Q: What does r2SCAN give for Li2RhN (#164)?
A: The cell volume is 46.48 Å³ and the number of atoms in the cell is 4.

Q: What does r2SCAN give for Mn3Pd7 (C2/m)?
A: The cell volume V (20 atoms) is 297.2 Å³.

Task: estimate the r2SCAN result for K2LiRhH6 (#164).
Answer: cell volume V (Z = 1) 138.5 Å³

Q: What does LDA give for TiS2 (#164)?
A: The unit-cell volume (Z = 1) is 51.97 Å³.